First-principles data

InSrAs (space group Pnma, No. 62) by r2SCAN+rVV10 → permittivity at 633 nm (ε1) 18, permittivity at 633 nm (ε2) 10
diamond-cubic elemental silicon, N hopping between interstitial positions, singly positive by hybrid DFT (HSE06) (remark: The lowest form's or the saddle's largest moves, in the smaller cell and then in HSE06, add up to over 0.8 Å, so HSE06's value is less sure) → migration barrier (along [0 1 1]) 1.44 eV
AlRb2CsSb2 (space group Ibam, No. 72) by r2SCAN+rVV10 → electron density of states mass 0.21 m_e, effective density of conduction states at 300 K 2.4e+18 per cm³, distance to the next conduction band 0.84 eV, hole mass 0.86 m_e, hole density of states mass 1.3 m_e, effective density of valence states at 300 K 3.6e+19 per cm³
Ca8Mg2NiPt (space group Imm2), wavelength: 633, thickness: 10 by r2SCAN, from the optical spectrum → plasma energy of the free electrons 2.39 eV
PtZnMgO4 (space group Imma, No. 74), at 600 K by DFT (r2SCAN) → frequency below which heat is carried in 100 nm grains (50%) 88 cm-1, frequency below which heat is carried in 100 nm grains (90%) 255 cm-1
Ni5Sc2As3 (space group Cmc21, No. 36) by DFT (r2SCAN) → states at the Fermi level per eV per atom of its element (Sc 3d) 0.46, states at the Fermi level per eV per atom of its element (Ni 3d) 0.68, states at the Fermi level per eV per atom of its element (As 4s) 0.027, states at the Fermi level per eV per atom of its element (As 4p) 0.30
AsAl3N3Sb (space group Cm) by DFT (r2SCAN) → formation energy -0.76 eV/atom
MgGa2SnN4 (space group Pmm2) by DFT-PBEsol (remark: without LO-TO splitting) → highest zone-center phonon frequency 679 cm-1
Al12RhSc4 (space group Im-3m, No. 229) by DFT (r2SCAN) → shear modulus 68.1 GPa, Young's modulus 166 GPa, Poisson ratio 0.22, density 3.45 g/cm³, hydrostatic bulk modulus 99.2 GPa, universal anisotropy index 0.00
PdCa2Ge3 (space group P6/mmm, No. 191), (10-10) facet, top layer PdGe, then 2 Ge by DFT (r2SCAN) → work function 4.87 eV
Ir2La4Te (space group R-3m, No. 166) by r2SCAN+rVV10 → resistivity times mean free path along worst axis 104 ×10⁻¹⁶ Ω m²
AlCuCsF6 (space group Pnma, No. 62) by r2SCAN+U → electrons per atom (filled shells, F 2p) 5.7, band centre from the valence band top (filled shells, F 2p) -3.03 eV